Simulation summary

SrAsO<sub>3</sub> (P1), at 300 K; DFT (r2SCAN); κ<sub>L</sub> ∥ a (within one 100 nm grain): 0.91 W/(m·K); grain-interior phonon thermal conductivity parallel to b at 100 nm grain size: 0.90 W/(m·K); κ<sub>L</sub> along c in a single 100 nm grain: 1.3 W/(m·K)
CdHfO<sub>3</sub>·H<sub>2</sub>O (Amm2); r²SCAN+rVV10; E<sub>form</sub>: -2.11 eV atom⁻¹